Calculated properties

Compound	Space group	Case	Theory	Result
NiAl0.5Zn0.5	Pm-3m	random alloy	r2SCAN meta-GGA	mean separation between nearest-neighbor nickel and aluminum atoms 2.47 Å; mean separation between nearest-neighbor nickel and zinc atoms 2.48 Å
NbCrAlC	P6₃/mmc	substitutionally disordered alloy	r2SCAN meta-GGA	mean separation between nearest-neighbor niobium and carbon atoms 2.15 Å; mean separation between nearest-neighbor chromium and carbon atoms 2.05 Å
Y₂Mo₀.₇₅Ti₁.₂₅O₇	I4₁/a	substitutionally disordered alloy	r2SCAN+U	mean separation between nearest-neighbor molybdenum and oxygen atoms 2.03 Å; mean separation between nearest-neighbor titanium and oxygen atoms 1.97 Å
Ga₀.₂₆₇Bi₁.₇₃₃Te₃	R3̄m	substitutionally disordered alloy	r2SCAN+rVV10	mean separation between nearest-neighbor bismuth and tellurium atoms 3.16 Å; mean separation between nearest-neighbor gallium and tellurium atoms 3.10 Å
LaGa₀.₁₂₅Ti₀.₈₇₅O₃	Pnma	substitutionally disordered alloy	r2SCAN+U	mean separation between nearest-neighbor titanium and oxygen atoms 2.05 Å; mean separation between nearest-neighbor gallium and oxygen atoms 2.00 Å
Hf₀.₂₃₈Pt₀.₇₆₂Se₂	P3̄m1	substitutionally disordered alloy	r2SCAN+rVV10	mean separation between nearest-neighbor platinum and selenium atoms 2.52 Å; mean separation between nearest-neighbor hafnium and selenium atoms 2.67 Å
IrAl0.5Y0.5	Pm-3m	random alloy	r2SCAN meta-GGA	mean separation between nearest-neighbor iridium and aluminum atoms 2.72 Å; mean separation between nearest-neighbor iridium and yttrium atoms 2.88 Å
MgTi0.125Ge0.875O3	R-3	random alloy	r2SCAN meta-GGA	mean separation between nearest-neighbor titanium and oxygen atoms 1.96 Å; mean separation between nearest-neighbor germanium and oxygen atoms 1.91 Å
Mn₀.₂₅Fe₀.₇₅B₄	Pnnm	substitutionally disordered alloy	r2SCAN meta-GGA	mean separation between nearest-neighbor iron and boron atoms 2.14 Å; mean separation between nearest-neighbor manganese and boron atoms 2.14 Å
Ca₀.₃₃₃Ni₀.₆₆₇Nb₂O₆	Pbcn	substitutionally disordered alloy	r2SCAN+U	mean separation between nearest-neighbor nickel and oxygen atoms 2.09 Å; mean separation between nearest-neighbor calcium and oxygen atoms 2.30 Å